Within r2SCAN, CaCu2SiS4 (I-42m, no. 121) is found to have a percent change of axes for 1 percent of volume (a) of -0.06 and a percent change of axes for 1 percent of volume (c) of 1.13.

Within r2SCAN, LaRhIn5 (P4/mmm, no. 123) is found to have a percent change of axes for 1 percent of volume (a) of 0.34 and a percent change of axes for 1 percent of volume (c) of 0.33.

Within r2SCAN, TaRuP (Pnma) is found to have a percent change of axes for 1 percent of volume (a) of 0.35, a percent change of axes for 1 percent of volume (b) of 0.35 and a percent change of axes for 1 percent of volume (c) of 0.29.

Ag6TaF12 (R-3, no. 148) was studied in r2SCAN, where its percent change of axes for 1 percent of volume (a) equals 0.28 and its percent change of axes for 1 percent of volume (c) equals 0.43.

Sb2Se (P-3m1) was studied in r2SCAN+rVV10, where its percent change of axes for 1 percent of volume (a) equals 0.08 and its percent change of axes for 1 percent of volume (c) equals 0.85.

Sr2GeS4 (P21/m) was studied in r2SCAN+rVV10, where its percent change of axes for 1 percent of volume (a) equals 0.33, its percent change of axes for 1 percent of volume (b) equals 0.39 and its percent change of axes for 1 percent of volume (c) equals 0.26.